DFT results

According to Stillinger-Weber (force field), Hg4CdSeTe4 (R3m) (+1.2% shear strain between [11-20] and [0001]) has a wavenumber of the lowest-lying optical phonon at the Brillouin zone centre (negative if imaginary) of 23.41 cm⁻¹.
At the r2SCAN level, NbMo4 (R-3m) shows a wavenumber of the lowest-lying optical phonon at the Brillouin zone centre (negative if imaginary) of 207.5 cm⁻¹.
According to PET-OMAD-S (machine-learned potential), InY$_3$Mg$_2$ (P$\bar{3}$m1, trigonal) has a wavenumber of the lowest-lying optical phonon at the Brillouin zone centre (negative if imaginary) of 69.68 cm⁻¹.
According to PBEsol, Ag$_2$SiS$_3$ (Cc, monoclinic) has a wavenumber of the lowest-lying optical phonon at the Brillouin zone centre (negative if imaginary) of 26.96 cm⁻¹.
At the LDA level, SbSeCl (C2/m, monoclinic) shows a wavenumber of the lowest-lying optical phonon at the Brillouin zone centre (negative if imaginary) of 52.99 cm⁻¹.
According to MACE-MPA-0 (machine-learned potential), Pd$_3$CdMgSi (R3m, rhombohedral) (+1.6% uniaxial strain along [1-100], other dimensions held) has a wavenumber of the lowest-lying optical phonon at the Brillouin zone centre (negative if imaginary) of -39.07 cm⁻¹.
According to LDA, TaK$_3$S$_4$ (I$\bar{4}$3m, cubic) has a wavenumber of the lowest-lying optical phonon at the Brillouin zone centre (negative if imaginary) of 63.83 cm⁻¹.
According to PET-OMat-S+D3(BJ) (machine-learned potential), Ca$_3$SSe$_2$ (P$\bar{3}$m1, trigonal) has a wavenumber of the lowest-lying optical phonon at the Brillouin zone centre (negative if imaginary) of 100.9 cm⁻¹, a mean κ$_{lat}$ (T = 300 K) of 8.840 W/(m K), a κ$_L$ (⊥ c, 300 K) of 9.255 W/(m K), a lattice thermal conductivity parallel to c (300 K) of 8.011 W/(m K) and a κ$_l$,avg (300 K, no isotope scattering) of 9.334 W/(m K).